Computed values

When NaHf₂N₃ (Cmcm) is calculated with r²SCAN, the unit cell volume is 347.3 Å³ and the number of atoms in the cell is 24. We ran PET-OMat-S (machine-learned potential) on Cu₂MnSn (Cmcm) and found that its unit cell volume (16 atoms) is 239.7 Å³. When WTa₃ (P4/mmm) is calculated with MACE-MPA-0 (machine-learned potential), the unit cell volume (4 atoms) is 70.89 Å³ and the volume per atom is 17.72 Å³. We ran r2SCAN+U on FeS₂O₆F₂ (C2) and found that its unit cell volume is 295.2 Å³ and its number of atoms in the cell is 22. When La₂PtAl (Amm2) is calculated with rev-vdW-DF2 (remark: doubtful: it relaxed to a cell whose proportions differ from the given one's by over 8%), the unit cell volume is 216.0 Å³ and the number of formula units Z is 2. We ran HISS on AgNi8CuSn2 (P3m1) and found that its unit cell volume (Z = 1) is 149.3 Å³. When ZrI2 (P63/mmc) is calculated with r2SCAN+rVV10, the unit cell volume (Z = 2) is 185.0 Å³. We ran r2SCAN+D3(BJ) on Ta₂WS₄Se₂ (P3m1) and found that its unit cell volume (9 atoms) is 183.1 Å³. We ran r²SCAN on ferberite (FeWO₄) and found that its unit cell volume (Z = 2) is 131.8 Å³. When Hf₃NiC (Cmcm) is calculated with r²SCAN, the unit cell volume (Z = 4) is 320.4 Å³. We ran HSE06 on Sr₃Bi₂ (R-3c) and found that its unit cell volume (hexagonal axes) is 1390 Å³, its number of atoms in the cell is 30 and its volume per atom is 46.33 Å³. When LiSn₂Te₃ (C2/c) is calculated with r²SCAN, the unit cell volume (24 atoms) is 705.4 Å³.